HgZnTeSe (P3m1, trigonal)
functional: Stillinger-Weber (force field)
conventional cell volume: 110.8 Å³
number of atoms in the cell: 4